Calculated properties

* Co2AlSi3 (Pn-3m): DFT-r2SCAN average energy of a set of vacancies 1.73 eV
* UPtGe (Pnma): DFT-r2SCAN average energy of a set of vacancies 1.61 eV
* Ni3Ge4 (C2/m): DFT-r2SCAN average energy of a set of vacancies 1.04 eV